r2SCAN with HSE06 band edges predicts that an Al_Si center in orthorhombic BaSiO3 has a transition level below conduction band (+1/0) of 5.57 eV, a transition level above valence band (0/-1) of 1.44 eV and a transition level below conduction band (0/-1) of 4.94 eV.
HSE06 hybrid DFT gives a Cu_i center in trigonal Te [P3121, no. 152] a transition level below conduction band (+1/0) of 0.00 eV.
HSE06 hybrid DFT gives a V_Si center in Ca4Si2O7F2 [P21/c, no. 14] (site 4e at 0.23 0.19 0.63) a transition level below conduction band (+3/+2) of 6.22 eV, a transition level above valence band (+2/+1) of 0.85 eV, a transition level below conduction band (+2/+1) of 5.60 eV, a transition level above valence band (+1/0) of 2.09 eV and a transition level below conduction band (+1/0) of 4.36 eV.
HSE06 hybrid DFT predicts that a Li_i center in rutile SnO2 has a transition level below conduction band (+1/0) of 0.03 eV.
r2SCAN with HSE06 band edges predicts that a Sn_Sb center in SnBiSbO6 [P-31c, no. 163] has a transition level below conduction band (0/-1) of 3.39 eV.
r2SCAN with HSE06 band edges gives a Mg_i center in MgLi2Br4 [Cmmm, no. 65] (remark: further charges may be stable) a transition level below conduction band (+2/+1) of 1.05 eV, a transition level above valence band (+1/0) of 5.25 eV and a transition level below conduction band (+1/0) of 0.56 eV.
r2SCAN with HSE06 band edges predicts that a N_O center in brannerite-type V2CdO6 (site 4i at 0.33 0 0.87) has a transition level below conduction band (+3/+2) of 2.54 eV.
HSE06 hybrid DFT predicts that Bi on Al's site in amorphous Al2O3 (mean over sites) (remark: this method failed its lab check; a learned potential made the glass) has a transition level below conduction band (+2/0) of 4.66 eV.